Computed values

- TaIr (P4/nmm, no. 129): PBEsol unit-cell volume 64.71 Å³, number of atoms in the cell 4
- TaAlAs (C2, no. 5): PBEsol unit cell volume (Z = 6) 287.5 Å³
- CdHgZn4Te6 (P3m1, no. 156): PET-OMat-S+D3(BJ) (machine-learned potential) conventional cell volume (12 atoms) 364.4 Å³, volume per atom 30.37 Å³
- YSc2N3 (P-3m1): PET-MAD-S 1.6 (machine-learned potential) unit-cell volume (6 atoms) 74.35 Å³, volume per atom 12.39 Å³
- LaAu11Zn (C2/m): r²SCAN cell volume 493.0 Å³, number of atoms in the cell 26
- InAl4N2As3 (I-4m2, no. 119): HSE06 cell volume (20 atoms) 352.4 Å³
- delafossite cuprous aluminate (R-3m, no. 166): PBE unit cell volume (hexagonal axes) 115.2 Å³, number of atoms in the cell 12
- triclinic copper(II) tungstate (P-1, no. 2): BEEF-vdW cell volume V (12 atoms) 145.6 Å³
- HfRhIn5 (P4/mmm, no. 123): PBEsol unit-cell volume 148.0 Å³, number of formula units Z 1
- Li2HOCl (Pnma): PBEsol unit-cell volume 289.4 Å³, number of formula units Z 4
- Lu2ScF9 (R-3, no. 148): PBEsol volume of the unit cell (hexagonal axes, Z = 3) 472.7 Å³
- Ca2Zn6Si3 (P-62m, no. 189): r²SCAN volume of the unit cell 197.7 Å³, number of atoms in the cell 11
- La4Cu6MnS10 (P-1, no. 2): PBEsol unit cell volume 388.5 Å³, number of atoms in the cell 21
- CdZnO2 (P4/mmm, no. 123): PBE cell volume V 48.60 Å³, number of formula units Z 1
- Ni6CuAgAl4 (I4/mmm, no. 139): HSEsol unit-cell volume (24 atoms) 280.6 Å³
- ScPd3Ga (Cmcm): r²SCAN cell volume V (20 atoms) 313.6 Å³, volume per atom 15.68 Å³
- KMoF6 (Immm, no. 71): r2SCAN+U unit-cell volume (16 atoms) 372.0 Å³
- fluorite-type nickel disilicide: HSE12s unit-cell volume 154.9 Å³, number of formula units Z 4, volume per atom 12.90 Å³
- YbCoIn5 (P4/mmm, no. 123): PBEsol volume of the unit cell 149.6 Å³, number of atoms in the cell 7
- InGa2N3 (Cmc2_1, no. 36): PBEsol unit cell volume (24 atoms) 301.9 Å³
- OsBeSi (P4/nmm): r²SCAN cell volume 69.78 Å³, number of formula units Z 2
- Ta2TiO6 (Cm, no. 8): r²SCAN cell volume 412.0 Å³, number of formula units Z 4
- Mg4Hf2SiGeN8 (P1, no. 1): SevenNet-l3i5 (machine-learned potential) cell volume V 207.7 Å³, number of formula units Z 1, volume per atom 12.98 Å³
- hexagonal lanthana (P-3m1, no. 164): PBEsol+D3(BJ) unit cell volume (5 atoms) 78.06 Å³
- TaPd6In (P4/mmm, no. 123): r²SCAN unit-cell volume 124.5 Å³, number of formula units Z 1
- NbTiMo4 (Cmmm): SevenNet-l3i5 (machine-learned potential) cell volume V (Z = 2) 195.9 Å³
- BaNi2P2 (I4/mmm, no. 139): vdW-DF-C09 cell volume (Z = 2) 178.1 Å³, volume per atom 17.81 Å³
- MgZn2O3 (I4/mmm, no. 139): MS-B86bl (remark: doubtful: the cell isn't fully relaxed) volume of the conventional unit cell (12 atoms) 119.3 Å³, volume per atom 9.941 Å³
- cyclohexasulfur (sulphur): vdW-DF-cx unit-cell volume (hexagonal axes, 18 atoms) 397.3 Å³
- Ni8In3Bi (P-6m2, no. 187): PBE unit cell volume (Z = 1) 174.1 Å³
- Ba7CaCd2 (P1): HISS unit cell volume 532.9 Å³, number of formula units Z 1
- BaGaF5 (C2/c, no. 15): r²SCAN cell volume V (Z = 4) 487.2 Å³